formula & symmetry & system & functional & remark & result \\
\hline
WMoSe2S2 & P3m1 & - & r2SCAN+rVV10 & - & mean phonon frequency (W) 172 cm-1; mean phonon frequency (Mo) 240 cm-1; mean phonon frequency (Se) 201 cm-1; mean phonon frequency (S) 320 cm-1 \\
Ca$_2$Pd$_4$GaAs$_3$ & P$\bar{4}$m2 & - & DFT (r2SCAN) & - & volume 18.8 Å³ per atom \\
As2O5 & P212121 & Ge on As's site, site 4a at 0.12 0.65 0.9 & hybrid DFT (HSE06) & - & transition level above valence band (+1/0) 0.67 eV; transition level below conduction band (+1/0) 3.10 eV; transition level above valence band (0/-1) 1.10 eV; transition level below conduction band (0/-1) 2.67 eV \\
amorphous Sb$_{0.47}$Se$_{0.29}$Te$_{0.24}$ & - & - & r2SCAN+rVV10 & a learned potential made the glass & density 5.62 g/cm³ \\